Simulation summary

Formula; Symmetry; Functional; Result
NH4C2HO4; P21/c; r2SCAN+rVV10; effective mass of electrons 2.60 mₑ
W2Ta2O11; R-3m; HSE06+BSE; "lowest direct exciton binding energy 0.810 eV; n(589 nm) with excitonic effects 2.146"
Ir2AlO6; P321; DFT-r2SCAN; V/N 9.9 Å3/atom
PaCaSr2O6; P21/c; DFT-r2SCAN; "saturation magnetization 0.074 T; spin polarization at EF -99 %"
Au3Sb; Pm-3m; DFT-HSE06; theoretical band gap with SOC 0.00 eV
SrPd3In2; P6/mmm; DFT-r2SCAN; ρλ figure of merit along the worst transport axis 64.6 ×10⁻¹⁶ Ω m²
Al2Te2IBr; Cm; DFT-HSE06; "theoretical direct band gap 2.80 eV; theoretical band gap with SOC 2.34 eV; theoretical direct band gap with SOC 2.60 eV"
Al2Se5; C2/m; r2SCAN + SOC; "thermoelectric power of the undoped crystal along its lowest-resistivity direction at 900 K -577 μV/K; Seebeck coefficient α without doping (second most conductive axis, T = 900 K) -100 μV/K; intrinsic S at T = 900 K along the principal axis with the smallest σ 343 μV/K"